Calculated properties

When Ni5Pt7 in C2 is calculated with r2SCAN, the Ni 3d projected DOS at the Fermi level (states/eV per Ni atom) is 1.25 and the Pt 5d projected DOS at the Fermi level (states/eV per Pt atom) is 0.78.

When electrons in InAl3P4 in P-43m is calculated with r2SCAN + spin-orbit coupling, the Seebeck coefficient at 600 K and a carrier concentration of 1e+18 cm⁻³ is -602 μV/K, the Seebeck coefficient at 600 K and a carrier concentration of 1e+19 cm⁻³ is -405 μV/K, the Seebeck coefficient at 600 K and a carrier concentration of 1e+20 cm⁻³ is -215 μV/K and the Seebeck coefficient at 600 K and a carrier concentration of 1e+21 cm⁻³ is -75 μV/K.

When SrInPuBr6 in P-31c is calculated with r2SCAN+rVV10, the heat of formation is -1.78 eV atom⁻¹.

When K2CoBr2Cl4 in C2/m is calculated with r2SCAN+U+rVV10, the position of the reflectivity dip is 650 nm and the minimum reflectance of the dip is 5 %.

When RbLiZrS3 in P21/m is calculated with HSE06, the theoretical minimum direct band gap is 2.45 eV and the theoretical E_gap with SO coupling is 2.42 eV.

When CsS3 in P-1 is calculated with r2SCAN + spin-orbit coupling, the electrical conductivity per relaxation time σ/τ of the undoped material in its most conductive direction at 900 K is 0.00012 ×10¹⁸ per Ω m s, the σ2/τ (undoped, 900 K) is 6.9e-05 ×10¹⁸ per Ω m s and the intrinsic conductivity per relaxation time σ/τ at 900 K along the least conductive axis is 4.1e-05 ×10¹⁸ per Ω m s.

When La3Y13O24 in C2 (temperature: 300 K) is calculated with r2SCAN, the lattice thermal conductivity is 8.0 W m⁻¹ K⁻¹, the lattice thermal conductivity without isotope scattering is 8.0 W m⁻¹ K⁻¹, the lattice thermal conductivity of a polycrystal with 100 nm grains is 4.1 W m⁻¹ K⁻¹, the phononic thermal diffusivity is 3.7 mm²/s, the isochoric heat capacity per unit volume is 2.19 MJ/(m³ K) and the anharmonic phonon line width in % of frequency (heat-capacity-weighted average) is 1.6.

When NiPt3Al2 in Cmmm is calculated with r2SCAN, the Fermi-level density of states g(EF) in the presence of SOC is 0.38 per eV per atom and the binding energy per atom relative to free atoms (SOC included) is 5.35 eV atom⁻¹.